Computed values

trigonal HgCu5 [P3m1, No. 156] | DFT-PBE | unit cell volume (Z = 2) 169.0 Å³
trigonal FrGaS2O8 [P-3, No. 147] | DFT-r2SCAN | unit cell volume (Z = 1) 184.1 Å³ | volume per atom 15.34 Å³
monoclinic C14H10Cl2N2 [P2_1/c, No. 14] | r2SCAN+rVV10 | unit cell volume 584.6 Å³ | number of atoms in the cell 56
Ta2Nb3Au [Cmmm] | DFT-r2SCAN | unit cell volume 213.5 Å³ | number of atoms in the cell 12 | volume per atom 17.79 Å³
tetragonal In2SbP [P-4m2, No. 115] | PET-OMAD-S (machine-learned potential) | unit cell volume 118.8 Å³ | number of formula units Z 1
orthorhombic BiPb2ScO6 [Amm2, No. 38] | DFT-PBEsol | unit cell volume (20 atoms) 291.2 Å³
orthorhombic TaCa2N3 [Cmc2_1, No. 36] | DFT-PBE | unit cell volume 396.0 Å³ | number of atoms in the cell 24 | volume per atom 16.50 Å³
monoclinic Zn3CuSr3 [C2/m, No. 12] | DFT-r2SCAN | unit cell volume (Z = 4) 767.2 Å³
BAl6N6As [R3m] | DFT-HSE06 | unit cell volume (hexagonal axes, Z = 3) 472.8 Å³
monoclinic C12H19NO4 [P2_1, No. 4] | r2SCAN+rVV10 | unit cell volume 587.5 Å³ | number of formula units Z 2
monoclinic Zn4AgRh [C2/m, No. 12] | DFT-r2SCAN | unit cell volume (12 atoms) 171.1 Å³
cervantite (SbO2) | DFT-r2SCAN | unit cell volume (24 atoms) 312.0 Å³